First-principles data

At the r²SCAN+rVV10 level, Ca2NiGe in R3m shows a mean Bader basin volume (Ca) of 26.4 Å³, a mean Bader basin volume (Ni) of 23.9 Å³ and a mean Bader basin volume (Ge) of 30.8 Å³.
According to r2SCAN meta-GGA, Sc2Ni2Zn in C2/c has a resistivity times mean free path along worst axis of 22.5 ×10⁻¹⁶ Ω m².
According to r²SCAN+rVV10, Nb4O5(201) (P4_2/nmc) covered by In(101) (I4/mmm) has a work of separation of 1.29 J/m², a shortest distance across of 2.26 Å and a contact potential of 0.337 eV.
According to r²SCAN+rVV10, InTaS2 in P6_3/mmc has a nearest neighbours (Ta–S) of 2.47 Å and a nearest neighbours (In–S) of 3.27 Å.